Computed values

Compound, Symmetry, Method, Adsorption energy of hydrogen from HSE06 with the D4 dispersion correction [eV]
ZrSe2S (001), No. 11, the study of adsorption in HSE06+D4 (starting from r2SCAN+rVV10's structures), 0.75